Computed values

r2SCAN+rVV10 gives the rubidium chromium tin selenide RbCrSnSe4 in Pm a unit-cell volume (7 atoms) of 202.0 Å³. vdW-DF2 gives the strontium copper nitride SrCuN in P63/mmc a unit-cell volume (Z = 2) of 100.9 Å³ and a volume per atom of 16.81 Å³. optPBE-vdW gives intermetallic RuPt3 in I4/mmm a unit-cell volume of 122.7 Å³ and a number of formula units Z of 2. LAK gives intermetallic MgPd2Sn in Fm-3m a unit-cell volume of 282.8 Å³ and a number of formula units Z of 4. PBE+D3(BJ) predicts that LaOI in P4/nmm has a unit-cell volume (6 atoms) of 154.4 Å³. vdW-DF-cx predicts that CdHg3STe3 in Amm2 has a unit-cell volume of 507.5 Å³ and a number of atoms in the cell of 16. PET-OMAD-S+D3(BJ) (machine-learned potential) gives In8Se5S3 in Cm a unit-cell volume of 842.8 Å³ and a number of formula units Z of 2. DFT-r2SCAN gives intermetallic ScHf2Pt9 in P4/mmm a unit-cell volume (12 atoms) of 191.5 Å³. DFT-HSE06 gives AsF3 in P63/mmc a unit-cell volume of 84.44 Å³ and a number of formula units Z of 2. DFT-r2SCAN predicts that RaPo in Fm-3m has a unit-cell volume (Z = 4) of 405.2 Å³ and a volume per atom of 50.65 Å³. r2SCAN+U gives Fe4Ti2O9 in Cc a unit-cell volume of 625.2 Å³ and a number of atoms in the cell of 60. rVV10 gives C6H4BrN3 in Fdd2 a unit-cell volume of 2661 Å³, a number of atoms in the cell of 224 and a volume per atom of 11.88 Å³. DFT-PBEsol gives the yttrium titanium arsenide YTi2As3 in I4/mmm a unit-cell volume (Z = 2) of 228.9 Å³. DFT (LDA) predicts that CaZnSbF in P4/nmm has a unit-cell volume of 148.2 Å³ and a number of formula units Z of 2. r2SCAN+SOC gives the hafnium oxide Hf2O in P42/mnm a unit-cell volume of 92.30 Å³, a number of atoms in the cell of 6 and a volume per atom of 15.38 Å³. DFT-PBEsol predicts that beta-Sn has a unit-cell volume (4 atoms) of 107.6 Å³ and a volume per atom of 26.90 Å³. DFT-HSE06 predicts that Li2FeVO4 in Imm2 has a unit-cell volume of 140.8 Å³, a number of formula units Z of 2 and a volume per atom of 8.800 Å³. PET-OMAD-S (machine-learned potential) gives InLiSe in P4/mmm a unit-cell volume of 73.21 Å³, a number of atoms in the cell of 3 and a volume per atom of 24.40 Å³. SevenNet-0+D3(BJ) (machine-learned potential) gives Tl3Al3Se5Te in Cm a unit-cell volume (24 atoms) of 682.3 Å³ and a volume per atom of 28.43 Å³. r2SCAN+U predicts that MnTi2GeO6 in P1 has a unit-cell volume of 243.6 Å³ and a number of formula units Z of 2. PET-MAD-S 1.6 (machine-learned potential) predicts that B2 RuAl has a unit-cell volume (Z = 1) of 26.48 Å³. DFT (LDA) predicts that Na2Pb2S3 in C2/m has a unit-cell volume (Z = 2) of 381.8 Å³. PET-OMat-S (machine-learned potential) gives Ti3Ta2NbMn3Ru3 in Cmm2 a unit-cell volume (24 atoms) of 349.8 Å³. DFT (LDA) gives Pb4GeSn3 in P2 a unit-cell volume of 268.3 Å³ and a number of formula units Z of 1. PBE+U predicts that SrFe2P2O8 in R-3 has a unit-cell volume (hexagonal axes, Z = 3) of 470.3 Å³. MEAM (force field) predicts that CoFe3 in P4/mmm has a unit-cell volume (Z = 1) of 46.67 Å³. DFT-PBEsol predicts that Nb2AuC in R-3m has a unit-cell volume (hexagonal axes, Z = 3) of 176.0 Å³. DFT-r2SCAN predicts that ZrNb3C4 in Pm-3m has a unit-cell volume (Z = 1) of 93.23 Å³ and a volume per atom of 11.65 Å³. Stillinger-Weber (force field) gives Zn3HgSSeTe2 in Cm a unit-cell volume of 416.8 Å³ and a number of formula units Z of 2. DFT-PBE gives ordered Zr0.5Ti0.5N in P4/mmm a unit-cell volume of 44.08 Å³, a number of atoms in the cell of 4 and a volume per atom of 11.02 Å³. SevenNet-l3i5 (machine-learned potential) predicts that Sc2InBN4 in Pm has a unit-cell volume (Z = 1) of 100.3 Å³. DFT-r2SCAN predicts that Ga3P2Sb in P3m1 has a unit-cell volume (6 atoms) of 137.6 Å³ and a volume per atom of 22.94 Å³.